Simulation summary

1. Ho3TaO7 (space group C2221): r2SCAN electron Fröhlich parameter αe 3.33, Eb (electron polaron) 248 meV, hole polaron coupling constant (Froehlich alpha) 3.83, polaron binding energy for holes 288 meV, polaronic hole mass 5.0 mₑ
2. calcium erbium sulfide (CaEr2S4) (space group Pnma, orthorhombic): r2SCAN electron Fröhlich parameter αe 1.51, Eb (electron polaron) 60 meV, electron polaron mass 0.64 mₑ, hole polaron coupling constant (Froehlich alpha) 2.08, polaron binding energy for holes 84 meV
3. SeTe2Zn3 (space group Cc, monoclinic): r²SCAN+rVV10 and r²SCAN electron Fröhlich parameter αe 0.274, Eb (electron polaron) 7.5 meV, electron polaron mass 0.12 mₑ, hole polaron coupling constant (Froehlich alpha) 0.542, polaron binding energy for holes 15 meV, effective LO phonon energy ħω_LO 27 meV
4. Ba2Bi2O5 (space group P21/c, monoclinic): r2SCAN electron Fröhlich parameter αe 2.61, Eb (electron polaron) 114 meV, electron polaron mass 1.0 mₑ, hole polaron coupling constant (Froehlich alpha) 4.25, polaron binding energy for holes 190 meV, polaronic hole mass 4.6 mₑ
5. AgBaO3Y (space group P21/m, monoclinic): r2SCAN electron Fröhlich parameter αe 2.36, Eb (electron polaron) 122 meV, electron polaron mass 1.2 mₑ, effective LO phonon energy ħω_LO 50 meV
6. HgBeS2 (space group Cm): r2SCAN electron Fröhlich parameter αe 0.911, Eb (electron polaron) 25 meV, electron polaron mass 0.26 mₑ, hole polaron coupling constant (Froehlich alpha) 1.55, polaron binding energy for holes 44 meV, polaronic hole mass 0.80 mₑ
7. AlBa2InO5 (space group Imma, orthorhombic): r2SCAN electron Fröhlich parameter αe 1.81, Eb (electron polaron) 98 meV, electron polaron mass 0.44 mₑ, effective LO phonon energy ħω_LO 53 meV
8. Ba3Bi2O16P4 (space group C2/c, monoclinic): r2SCAN electron Fröhlich parameter αe 12.1, effective LO phonon energy ħω_LO 41 meV
9. cubic aluminum fluoride: r2SCAN electron Fröhlich parameter αe 3.21, Eb (electron polaron) 269 meV, electron polaron mass 1.1 mₑ, hole polaron coupling constant (Froehlich alpha) 7.89, effective LO phonon energy ħω_LO 80 meV
10. MgZn3S4 (space group Pm): r2SCAN electron Fröhlich parameter αe 0.627, Eb (electron polaron) 28 meV, electron polaron mass 0.24 mₑ, hole polaron coupling constant (Froehlich alpha) 1.40, polaron binding energy for holes 63 meV, polaronic hole mass 1.5 mₑ
11. O8SnTe3 (space group Ia-3, cubic): r2SCAN electron Fröhlich parameter αe 3.97, Eb (electron polaron) 175 meV, electron polaron mass 2.2 mₑ, hole polaron coupling constant (Froehlich alpha) 12.6, effective LO phonon energy ħω_LO 42 meV
12. AgSe2Y (space group P-421m, tetragonal): r2SCAN electron Fröhlich parameter αe 0.985, Eb (electron polaron) 27 meV, electron polaron mass 0.47 mₑ, hole polaron coupling constant (Froehlich alpha) 1.18, polaron binding energy for holes 32 meV, polaronic hole mass 0.70 mₑ